Calculated properties

Compound  Space group  Case  Theory  Remark  CBM effective mass [m_e]
SrTa$_2$O$_6$ (strontium metatantalate)  P$\bar{3}$1m, No. 162  biaxially strained by -1.2% in the (10$\bar{1}$0) plane  r²SCAN  doubtful  1.53
BaAlSi$_5$O$_2$N$_7$  P1, No. 1  -  r²SCAN  -  0.59
FeU₂Se₅ (iron uranium selenide)  C2/c  -  r²SCAN  -  11.00
RbBeBr$_3$  Cmc2$_1$, No. 36  -  r²SCAN+D3(BJ)  -  0.38
GeAsSe  Pnna, No. 52  -  r²SCAN+rVV10  -  0.50
LaIn$_3$Se$_6$  P2$_1$/m, No. 11  -  r²SCAN+rVV10  -  0.14
Hf$_2$TiSnS$_8$  C2/m, No. 12  nanosheet, number of layers: 1  rVV10  -  0.39
orthorhombic AgCNS  Pnnm  -  rSCAN  -  0.81
Ag2OsCl4F2  C2/m  -  r²SCAN+rVV10  -  9.90
As$_4$O$_2$Se$_3$S  P1, No. 1  -  r²SCAN+D3(BJ)  -  0.20
Ba$_2$ScWO$_6$  C2/m, No. 12  -  r²SCAN+U  -  2.10
Hg2CdO2(SO4)  P-1  -  r²SCAN  -  0.49
C$_7$H$_4$Cu$_2$N$_6$  P2$_1$2$_1$2$_1$, No. 19  -  r²SCAN+rVV10  -  24.00
Ca$_4$AlGa$_3$As$_4$O$_4$  Cm, No. 8  -  HSE06  -  0.29
reedmergnerite (NaSi$_3$BO$_8$)  -  -  r²SCAN  -  0.52
GaAl$_4$P$_4$As  R3m, No. 160  +3.6% shear, axes [0001] and [11$\bar{2}$0]  r²SCAN  -  0.34
CaFeO$_2$I  C2/m, No. 12  -  r²SCAN+U  -  25.00
Ge$_4$SSe$_3$  Pm, No. 6  +1% [010] uniaxial strain  LDA  doubtful: it relaxed to a cell whose proportions differ from the given one's by over 8%  0.20
Ca$_3$SbBr$_2$Cl  P4/mmm, No. 123  -  r²SCAN  -  0.42
YbCl$_2$ (ytterbium dichloride)  P$\bar{3}$m1, No. 164  -  rVV10  -  0.36
sodium tin bromide (NaSnBr₃)  Cmc2₁, orthorhombic  -  r²SCAN+rVV10  -  0.70
Pb$_4$SnSe$_2$Te$_3$  Imm2, No. 44  biaxially strained by +3% in the (010) plane  r²SCAN  -  0.17
Li$_4$FeZrO$_6$  C2, No. 5  -  r²SCAN+U  -  4.30
CdCN2  R-3m  -2.4% biaxial strain in the (0001) plane  r²SCAN  -  0.71
FeWO4Cl  P4/nmm  -  r²SCAN+U+rVV10  -  9.60
K$_2$Y$_4$Sn$_2$S$_{11}$  P4/ncc, No. 130  -  r²SCAN+rVV10  -  0.50
BaCl$_2$·H$_2$O  Pnma, No. 62  -  r²SCAN  -  0.46
Sr(HF$_2$)$_2$  Fddd, No. 70  -  r²SCAN  -  0.57
MgMn$_2$O$_4$ (magnesium manganese(III) oxide)  Cm, No. 8  -  r²SCAN+U  -  1.90
PaSnI$_6$  C2/m, No. 12  -  r²SCAN+rVV10  -  4.10
CsAcS2  R-3m  -  r²SCAN+rVV10  -  0.54
RbNaAgP  P21/m  -  r²SCAN+rVV10  -  0.29